Simulation summary

Mg3ZnZr4Bi4 (I4mm) | GGA-PBEsol | unit cell volume: 564.0 Å³ | number of formula units Z: 2 | volume per atom: 23.50 Å³
monoclinic SrLaFeMoO₆ (P2₁, #4) | r²SCAN | unit cell volume: 249.0 Å³ | number of atoms in the cell: 20
trigonal SnSeTe (P3m1, #156) | rev-vdW-DF2 | unit cell volume (3 atoms): 83.72 Å³
BaPtZn (P63/mmc) | SCAN | unit cell volume: 154.1 Å³ | number of formula units Z: 2
C2H3AgClN (P21/m) | rVV10 | unit cell volume: 216.5 Å³ | number of formula units Z: 2 | volume per atom: 13.53 Å³
alpha-WC | AM05 | unit cell volume (2 atoms): 20.42 Å³
rhombohedral ScNi₃ (R3̄m, #166) | r²SCAN | unit cell volume (hexagonal axes, 36 atoms): 464.0 Å³ | volume per atom: 12.89 Å³
monoclinic TiO(SeO₄) (P2₁/c, #14) | r²SCAN | unit cell volume: 371.8 Å³ | number of atoms in the cell: 28
antiperovskite Sr3SnO (Pm-3m) | OFR2 | unit cell volume: 133.4 Å³ | number of atoms in the cell: 5 | volume per atom: 26.68 Å³
orthorhombic ordered PbSe₀.₅Te₀.₅ (Imma, #74) | HSE | unit cell volume: 1023 Å³ | number of atoms in the cell: 32
orthorhombic Ba₃AlAs₃ (Cmce, #64) | r²SCAN | unit cell volume (56 atoms): 1844 Å³ | volume per atom: 32.93 Å³
MoO3 (P63) | r²SCAN-L | unit cell volume: 97.99 Å³ | number of formula units Z: 2
orthorhombic PbSi₃C₂Ge₂ (Cmm2, #35) | GGA-PBE | unit cell volume (16 atoms): 277.8 Å³
orthorhombic C₂ONSF (Pca2₁, #29) | r²SCAN+D4 | unit cell volume: 768.5 Å³ | number of formula units Z: 8
tetragonal Ru₂RhNi₂Al₅ (P4mm, #99) | r²SCAN | unit cell volume: 126.9 Å³ | number of atoms in the cell: 10
trigonal PtPd₂ (P3̄m1, #164) | r²SCAN | unit cell volume (3 atoms): 45.01 Å³ | volume per atom: 15.00 Å³
monoclinic GaB (C2/m, #12) | r²SCAN | unit cell volume (48 atoms): 675.8 Å³
monteponite (CdO) | DFT-LDA | unit cell volume: 100.5 Å³ | number of atoms in the cell: 8 | volume per atom: 12.57 Å³
orthorhombic ZrO₂ (Pca2₁, #29) | GGA-PBEsol | unit cell volume: 135.5 Å³ | number of atoms in the cell: 12 | volume per atom: 11.29 Å³
tetragonal YCoSi (P4/nmm, #129) | HSE (remark: doubtful: it relaxed to a cell whose proportions differ from the given one's by over 8%) | unit cell volume: 110.4 Å³ | number of formula units Z: 2
tetragonal K₂MgSnTe₄ (I4̄2m, #121) | B3PW91 | unit cell volume (Z = 2): 569.6 Å³
hexagonal TaTi₃CN₃ (P6̄m2, #187) | HSE | unit cell volume: 92.07 Å³ | number of atoms in the cell: 8
PtHg2 (P-3m1) | optB86b-vdW | unit cell volume (3 atoms): 57.18 Å³ | volume per atom: 19.06 Å³
orthorhombic Mg₃BiSb₅ (I2₁2₁2₁, #24) | r²SCAN+rVV10 | unit cell volume (Z = 4): 1116 Å³ | volume per atom: 30.99 Å³